Task: estimate the r2SCAN+rVV10 result for B6As3S in P-3m1, trigonal.
Answer: magnetic moment 0.00 μB per formula unit

Q: What does PBE give for La9Y2Fe4In9 in Cmmm, orthorhombic (remark: another spin order may be lower)?
A: The magnetic moment is 5.42 μB per formula unit.

Task: estimate the PBE result for BaCa2Te3 in Cmcm, orthorhombic.
Answer: magnetic moment 0.00 μB per formula unit

Q: What does HSE06 give for clinopyroxene CaMgSi2O6?
A: The magnetic moment is 0.00 μB per formula unit.

Q: What does r2SCAN+D3(BJ) give for ZrVAs2 in P63mc (remark: not the ground state)?
A: The magnetic moment is 2.21 μB per formula unit.

Q: What does PBEsol give for FeIrPt6 in I4/mmm, tetragonal (remark: other calculations of this phase find no net moment)?
A: The magnetic moment is 4.44 μB per formula unit.

Task: estimate the r2SCAN result for Sr3CaCu9Zn12N3 in P4mm, tetragonal.
Answer: magnetic moment 0.00 μB per formula unit

Q: What does BEEF-vdW give for VSe2 in R3m, rhombohedral (remark: other calculations of this phase find no net moment)?
A: The magnetic moment is 1.00 μB per formula unit.

Task: estimate the vdW-DF3-opt2 result for GeTe2O8 in C2/m.
Answer: magnetic moment 0.00 μB per formula unit

Q: What does HSE06 give for Ga4V2O9 in P-3c1, trigonal?
A: The magnetic moment is 0.00 μB per formula unit.

Q: What does r2SCAN give for Sr2OSe in Pmmn, orthorhombic?
A: The magnetic moment is 0.00 μB per formula unit.

Q: What does vdW-DF-cx give for Ca2LaN2 in P-3m1, trigonal?
A: The magnetic moment is 0.00 μB per formula unit.